According to DFT-PBEsol, LiCd<sub>2</sub>AlS<sub>4</sub> (I-42m, tetragonal) has a cell volume V of 353.0 Å³, a number of formula units Z of 2 and a volume per atom of 22.06 Å³.
At the DFT-PBEsol level, Cu<sub>2</sub>Al (P4/nmm, tetragonal) shows a cell volume V (6 atoms) of 79.02 Å³ and a volume per atom of 13.17 Å³.
According to r2SCAN+rVV10, Si<sub>2</sub>O<sub>3</sub>(CN<sub>2</sub>) (R32, rhombohedral) has a cell volume V (hexagonal axes) of 438.7 Å³, a number of atoms in the cell of 24 and a volume per atom of 18.28 Å³.
At the DFT-PBEsol level, Ba<sub>3</sub>La<sub>2</sub>Y<sub>2</sub>O<sub>9</sub> (R3, rhombohedral) shows a cell volume V (hexagonal axes) of 862.7 Å³ and a number of atoms in the cell of 48.
According to DFT-HSE06, TiAgPtAl (I-4m2, tetragonal) has a cell volume V of 124.6 Å³ and a number of atoms in the cell of 8.
At the DFT-r2SCAN level, Y<sub>2</sub>Pt<sub>3</sub>Zn<sub>14</sub> (R-3m, rhombohedral) shows a cell volume V (hexagonal axes) of 902.3 Å³, a number of formula units Z of 3 and a volume per atom of 15.83 Å³.
According to DFT-HSE06, TaNi<sub>6</sub>Sn (P4/mmm, tetragonal) has a cell volume V (Z = 1) of 97.90 Å³.
According to DFT-HSE06, BaLaRuO4 (I4mm) has a cell volume V of 202.0 Å³, a number of atoms in the cell of 14 and a volume per atom of 14.43 Å³.
At the DFT-PBEsol level, CdNiOS (P4/nmm, tetragonal) shows a cell volume V (8 atoms) of 119.9 Å³.
At the DFT-HSE06 level, LiNiNbO4 (P4322) shows a cell volume V (Z = 4) of 307.7 Å³.
According to DFT-PBEsol, Y<sub>6</sub>Cu<sub>4</sub>AgAu (I4/mmm, tetragonal) has a cell volume V (24 atoms) of 502.9 Å³ and a volume per atom of 20.95 Å³.
According to SCAN+rVV10, Ru<sub>3</sub>Zr<sub>2</sub>Si (P-3m1, trigonal) has a cell volume V (Z = 1) of 92.96 Å³ and a volume per atom of 15.49 Å³.
At the BEEF-vdW level, scheelite-type PbWO4 (I41/a) shows a cell volume V (Z = 4) of 384.2 Å³ and a volume per atom of 16.01 Å³.
At the MS-B86bl level, WNi<sub>7</sub> (P-6m2, hexagonal) shows a cell volume V (Z = 1) of 88.14 Å³.
According to r2SCAN+rVV10, RbBr (P63/mmc) has a cell volume V (Z = 2) of 200.6 Å³.
At the revTPSS level, SnGe (C2/m, monoclinic) shows a cell volume V of 179.8 Å³ and a number of formula units Z of 4.